1. MnFe₂B₃ (Pnma): DFT-r2SCAN conventional cell volume (Z = 4) 198.2 Å³
2. PtPd₅ (C2/m): DFT-r2SCAN unit cell volume 179.5 Å³, number of atoms in the cell 12, volume per atom 14.96 Å³
3. GaAlSb₂ (P2/m): DFT (LDA) unit-cell volume (8 atoms) 228.2 Å³
4. IrRhZnGa (F4̄3m): DFT-PBEsol volume of the conventional unit cell 214.1 Å³, number of atoms in the cell 16
5. TaFePtPd (I4̄m2): DFT-PBEsol unit-cell volume 114.7 Å³, number of formula units Z 2
6. Cu2ZnSnS4 (Pmn21): r2SCAN+rVV10 unit cell volume (Z = 2) 313.1 Å³
7. Ag₂Sn (R3̄m): MACE-MPA-0 (machine-learned potential) volume of the unit cell (hexagonal axes) 187.9 Å³, number of formula units Z 3
8. B2 ScRu (Pm-3m): DFT-PBEsol unit cell volume (Z = 1) 31.76 Å³
9. Pb₂MgCdSn₂Se₆ (C2): DFT-r2SCAN volume of the conventional unit cell 633.5 Å³, number of atoms in the cell 24
10. HfZr₂Au (P4/mmm): DFT (LDA) volume of the conventional unit cell 79.86 Å³, number of atoms in the cell 4
11. V₄TlO₈ (P1): PBE+U unit cell volume 313.3 Å³, number of formula units Z 2, volume per atom 12.05 Å³
12. AlB3C3 (R-3c): DFT-r2SCAN unit cell volume (hexagonal axes, Z = 6) 370.0 Å³
13. NaBiTe₂ (R3̄m): DFT-r2SCAN conventional cell volume (hexagonal axes) 396.2 Å³, number of atoms in the cell 12
14. SrThSc₂Si₂ (I4mm): DFT-PBEsol unit cell volume (12 atoms) 291.7 Å³
15. Au₄In₃Sb (Pmm2): DFT-r2SCAN unit cell volume 172.3 Å³, number of atoms in the cell 8, volume per atom 21.54 Å³
16. Nd₃Pd₅Sn₅ (C2/m): DFT-r2SCAN unit cell volume 1134 Å³, number of formula units Z 4
17. LiLa₂AgO₂S₂ (P4̄m2): DFT-HSE06 volume of the unit cell 145.5 Å³, number of formula units Z 1
18. LaNi₃Si₂ (P6₃/mmc): SevenNet-l3i5 (machine-learned potential) unit cell volume 185.1 Å³, number of atoms in the cell 12, volume per atom 15.43 Å³
19. Na₂CaCl₄ (C2/m): DFT-HSE06 cell volume V (Z = 2) 370.6 Å³
20. C₁₆H₄F₆P₂S₂ (P1̄): r2SCAN+D3(BJ) unit cell volume (Z = 1) 368.8 Å³
21. TaMo (Pm3̄m): vdW-DF-cx unit cell volume (2 atoms) 32.81 Å³
22. SiSn (P3m1): PET-MAD-S 1.6 (machine-learned potential) unit cell volume (10 atoms) 274.0 Å³
23. Cd₂HgZn₃Te₆ (P3m1): DFT-PBEsol unit cell volume (Z = 1) 372.0 Å³, volume per atom 31.00 Å³
24. Mg2FePN4 (Fmm2): MACE-MPA-0 (machine-learned potential) volume of the conventional unit cell 363.4 Å³, number of atoms in the cell 32
25. tetragonal calcium chloride: DFT-PBE cell volume 176.8 Å³, number of formula units Z 2, volume per atom 29.47 Å³
26. TlVHBr₂ (Amm2): r2SCAN+U+rVV10 volume of the unit cell 504.6 Å³, number of formula units Z 4, volume per atom 25.23 Å³
27. C20H16Br2Fe2 (P21/c): r2SCAN+rVV10 unit cell volume (80 atoms) 825.6 Å³
28. AuPdSn₂ (P3̄m1): PET-OMat-S (machine-learned potential) unit cell volume (Z = 1) 88.62 Å³
29. MgPd₄O₈ (R3̄m): MACE-MPA-0 (machine-learned potential) unit-cell volume (hexagonal axes, Z = 3) 505.2 Å³
30. AlW₄Mo₅ (P4/mmm): DFT-PBEsol unit cell volume (10 atoms) 154.4 Å³
31. GaBP₂ (Cm): r2SCAN+D3(BJ) unit-cell volume (24 atoms) 367.5 Å³, volume per atom 15.31 Å³
32. LiBiCu₂Fe₄O₁₂ (Immm): DFT-r2SCAN unit cell volume 387.2 Å³, number of formula units Z 2